- Hg2Ca3I6 [R-3m]: optB86b-vdW volumetric mass density 4.88 g/cm3, energy above the lowest-energy combination of other phases 38 meV/atom
- ScTaSn [I4/mmm]: r2SCAN volumetric mass density 8.88 g/cm3, energy above the lowest-energy combination of other phases 73 meV/atom, crystal binding energy relative to isolated atoms 5.49 eV per atom, density of states at the Fermi energy 0.92 per eV per atom
- Os2MnO6 [C2/m]: r2SCAN+U volumetric mass density 8.92 g/cm3
- RhCa2H5 [I4mm]: r2SCAN volumetric mass density 3.35 g/cm3, energy above the lowest-energy combination of other phases -10 meV/atom, crystal binding energy relative to isolated atoms 3.34 eV per atom; vs observed: RhCa2H5 (fluorite-type metal lattice, Fm-3m): density 3.4 g/cm³
- HfMnN2 [I41/amd]: r2SCAN volumetric mass density 9.64 g/cm3, crystal binding energy relative to isolated atoms 6.12 eV per atom, density of states at the Fermi energy 0.166 per eV per atom
- ThCr2Si2-type Pd2BaAs2 [I4/mmm]: r2SCAN volumetric mass density 7.80 g/cm3, energy above the lowest-energy combination of other phases 25 meV/atom, crystal binding energy relative to isolated atoms 4.02 eV per atom, density of states at the Fermi energy 0.42 per eV per atom
- monoclinic GaInO3 [C2/m]: r2SCAN+rVV10 volumetric mass density 6.32 g/cm3, energy above the lowest-energy combination of other phases 10 meV/atom, crystal binding energy relative to isolated atoms 4.87 eV per atom
- Tl2MgNiCl6 [P-3m1]: r2SCAN+rVV10 volumetric mass density 4.97 g/cm3, energy above the lowest-energy combination of other phases 16 meV/atom, crystal binding energy relative to isolated atoms 3.43 eV per atom
- Ag2BaGeSi [I4mm]: r2SCAN volumetric mass density 6.73 g/cm3, energy above the lowest-energy combination of other phases 38 meV/atom, crystal binding energy relative to isolated atoms 3.58 eV per atom, density of states at the Fermi energy 0.35 per eV per atom
- Ga5Li13 [Amm2]: PBE volumetric mass density 2.54 g/cm3, energy above the lowest-energy combination of other phases 11 meV/atom, crystal binding energy relative to isolated atoms 2.14 eV per atom, density of states at the Fermi energy 0.33 per eV per atom
- hexagonal tripotassium bismuthide [P63/mmc]: r2SCAN volumetric mass density 2.99 g/cm3, crystal binding energy relative to isolated atoms 1.72 eV per atom; vs observed: density 2.98 g/cm³
- low-temperature covellite (cupric sulfide): r2SCAN volumetric mass density 4.74 g/cm3, crystal binding energy relative to isolated atoms 3.71 eV per atom, density of states at the Fermi energy 0.28 per eV per atom; vs observed: CuS (P63/mmc): cohesive energy 670.2 kJ/mol, or 3.473 eV per atom (298.15 K, atomisation enthalpy at 298 K); CuS (covellite, P63/mmc): density 4.682 g/cm³ (X-ray)
- ThSb2 [P4/nmm]: PBE volumetric mass density 8.83 g/cm3, energy above the lowest-energy combination of other phases -54 meV/atom, crystal binding energy relative to isolated atoms 4.67 eV per atom, density of states at the Fermi energy 0.40 per eV per atom
- Ba3Fe2O6 [Cm]: r2SCAN volumetric mass density 4.77 g/cm3, energy above the lowest-energy combination of other phases 65 meV/atom, crystal binding energy relative to isolated atoms 5.32 eV per atom
- Hf6PbSn [Pm-3]: r2SCAN volumetric mass density 13.27 g/cm3, energy above the lowest-energy combination of other phases 44 meV/atom, crystal binding energy relative to isolated atoms 5.68 eV per atom, density of states at the Fermi energy 1.04 per eV per atom
- PtCs2H6 [Fm-3m]: r2SCAN+rVV10 volumetric mass density 4.45 g/cm3, energy above the lowest-energy combination of other phases -101 meV/atom, crystal binding energy relative to isolated atoms 2.88 eV per atom
- FeSr9O10 [C2/m]: r2SCAN+U volumetric mass density 4.93 g/cm3, energy above the lowest-energy combination of other phases 49 meV/atom
- AcNiO3 [Pm-3m]: r2SCAN+U volumetric mass density 9.30 g/cm3, energy above the lowest-energy combination of other phases -76 meV/atom, density of states at the Fermi energy 0.12 per eV per atom
- tantalum(IV) selenide [C2/m]: r2SCAN volumetric mass density 8.09 g/cm3, energy above the lowest-energy combination of other phases 21 meV/atom, crystal binding energy relative to isolated atoms 5.25 eV per atom, density of states at the Fermi energy 0.42 per eV per atom; vs observed: TaSe2 (2H, P63/mmc): density 8.669 g/cm³
- RhThP [I41md]: r2SCAN volumetric mass density 10.20 g/cm3, energy above the lowest-energy combination of other phases 6 meV/atom, density of states at the Fermi energy 0.55 per eV per atom
- Nb2CsHO5 [P41]: r2SCAN volumetric mass density 4.66 g/cm3, energy above the lowest-energy combination of other phases 37 meV/atom, crystal binding energy relative to isolated atoms 5.78 eV per atom
- CoYLiH5 [P4/nmm]: r2SCAN volumetric mass density 3.49 g/cm3, crystal binding energy relative to isolated atoms 3.22 eV per atom
- PdMnTe [F-43m]: PBE volumetric mass density 7.58 g/cm3, energy above the lowest-energy combination of other phases 86 meV/atom, crystal binding energy relative to isolated atoms 3.53 eV per atom, density of states at the Fermi energy 0.06 per eV per atom
- A15 trimolybdenum silicide [Pm-3n]: PBEsol volumetric mass density 9.110 g/cm3, mean nearest-neighbor separation 2.505 Å, a-axis length 4.865 Å, mean bond length between the Mo site and its 14 nearest neighbours 2.827 Å; vs observed: density 8.8 g/cm³ (cubic), a = 4.893 Å (Cr3Si type)
- LiPbGaF6 [P-31c]: PBE volumetric mass density 5.16 g/cm3, energy above the lowest-energy combination of other phases -17 meV/atom, crystal binding energy relative to isolated atoms 4.22 eV per atom
- MnO(OH) [Pmn21]: r2SCAN+rVV10 volumetric mass density 4.40 g/cm3, energy above the lowest-energy combination of other phases -25 meV/atom, crystal binding energy relative to isolated atoms 4.63 eV per atom; vs observed: MnO(OH) (manganite, P21/c): density 4.38 g/cm³ (single crystal, calculated from X-ray cell)
- ThRb2F6 [P-62m]: r2SCAN+rVV10 volumetric mass density 5.63 g/cm3, crystal binding energy relative to isolated atoms 5.41 eV per atom
- SnBrF [P4/nmm]: r2SCAN+rVV10 volumetric mass density 5.66 g/cm3, energy above the lowest-energy combination of other phases 37 meV/atom, crystal binding energy relative to isolated atoms 3.56 eV per atom
- Co7Si3 [R-3m]: r2SCAN volumetric mass density 7.79 g/cm3, energy above the lowest-energy combination of other phases 14 meV/atom, crystal binding energy relative to isolated atoms 4.98 eV per atom, density of states at the Fermi energy 0.62 per eV per atom
- Cd2Pd2K [I4/mmm]: r2SCAN volumetric mass density 6.79 g/cm3, energy above the lowest-energy combination of other phases 185 meV/atom, crystal binding energy relative to isolated atoms 2.42 eV per atom, density of states at the Fermi energy 0.34 per eV per atom
- CrTa2B6 [P6/mmm]: PBEsol volumetric mass density 10.27 g/cm3, density of states at the Fermi energy 0.30 per eV per atom
- hexagonal potassium germanium fluoride [P63mc]: r2SCAN volumetric mass density 3.38 g/cm3, energy above the lowest-energy combination of other phases -64 meV/atom, crystal binding energy relative to isolated atoms 4.20 eV per atom; vs observed: K2GeF6 (hexagonal): density 3.32 g/cm³